First-principles data

We ran r2SCAN+rVV10 with HSE06 band edges on a H_{i} center in Au3K3Sb2 in R-3m and found that its zero phonon line (hole capture at charge 0) is 1.03 eV, its relaxation energy (hole capture at charge 0) is 0.42 eV, its emission peak if radiative (hole capture at charge 0) is 0.61 eV and its emission width at 300 K (hole capture at charge 0) is 0.39 eV.

We ran r2SCAN with HSE06 band edges on N vacancy in wurtsalt ZnZrN2 in P3m1 (site 1c at 2/3 1/3 0.19) (remark: further charges may be stable) and found that its zero phonon line (electron capture at charge +2) is 2.34 eV, its relaxation energy (electron capture at charge +2) is 0.66 eV, its mean phonon energy (electron capture at charge +2) is 33 meV, its lower bound on the Huang Rhys factor (electron capture at charge +2) is 20.2, its classical barrier to nonradiative capture (electron capture at charge +2) is 1.07 eV and its emission peak if radiative (electron capture at charge +2) is 1.68 eV.

When N on O's site in Mg3ZnO4 in P4/mmm (site 1d at 0.5 0.5 0.5) is calculated with r2SCAN with HSE06 band edges, the zero phonon line (electron capture at charge 0) is 2.93 eV, the relaxation energy (electron capture at charge 0) is 0.88 eV, the mean phonon energy (electron capture at charge 0) is 65 meV, the lower bound on the Huang Rhys factor (electron capture at charge 0) is 13.5 and the emission peak if radiative (electron capture at charge 0) is 2.05 eV.

We ran r2SCAN with HSE06 band edges on a F_{O} center in Ruddlesden-Popper HfO4Sr2 in I4/mmm (4e (0, 0, 0.16)) (remark: The perfect crystal gains by a distortion that a defect or a carrier set off in another calculation, so it is probably unstable at 0 K, and these numbers are for the undistorted form) and found that its zero phonon line (hole capture at charge -1) is 4.44 eV, its relaxation energy (hole capture at charge -1) is 1.04 eV, its mean phonon energy (hole capture at charge -1) is 42 meV, its lower bound on the Huang Rhys factor (hole capture at charge -1) is 24.6 and its emission peak if radiative (hole capture at charge -1) is 3.40 eV.